Calculations on rhombohedral ordered BaPt3In0.5Ga0.5 in R-3m with r²SCAN yield an EFG tensor eigenvalue V_zz for Ba of -6.96 ×10²¹ V/m², an EFG asymmetry (Ba) of 0.01, a modulus of the barium nuclear quadrupole coupling e²Qq/h of 39.7 MHz, a maximum barium nuclear quadrupole resonance (NQR) frequency of 19.8 MHz, an EFG tensor eigenvalue V_zz for In of -23.4 ×10²¹ V/m² and an EFG asymmetry (In) of 0.00.